DFT results

When tetragonal Ca2Cu3AuAs4 in #115 is calculated with r2SCAN, the average interband dielectric loss factor ε″ over the 800–2500 nm band is 20. We ran r2SCAN on tetragonal TaNbRuRh in #119 and found that its average interband dielectric loss factor ε″ over the 800–2500 nm band is 18. When orthorhombic Sr2CaRh2 in #71 is calculated with r2SCAN, the average interband dielectric loss factor ε″ over the 800–2500 nm band is 16. When orthorhombic HfZr5In2 in #55 is calculated with r2SCAN, the average interband dielectric loss factor ε″ over the 800–2500 nm band is 50. We ran r2SCAN on Rh2Ta9S6 in P-62m and found that its average interband dielectric loss factor ε″ over the 800–2500 nm band is 26. When tetragonal MgRh4Ge6 in #121 is calculated with r2SCAN, the average interband dielectric loss factor ε″ over the 800–2500 nm band is 20. When trigonal Sc2MgCu3 in #164 is calculated with r2SCAN, the average interband dielectric loss factor ε″ over the 800–2500 nm band is 28. We ran r2SCAN on tetragonal Ta3ReRu in #123 and found that its average interband dielectric loss factor ε″ over the 800–2500 nm band is 40.